Task: estimate the the study of adsorption in HSE06+D4 (starting from r²SCAN's structures) result for the (1 1 0) surface of Al1 Ni2 Zn1 in Fm-3m, cubic.
Answer: adsorption energy of COOH by HSE06+D4 -1.70 eV, adsorption energy of HCOO by HSE06+D4 -2.01 eV and adsorption energy of COOH less that of HCOO by HSE06+D4 0.31 eV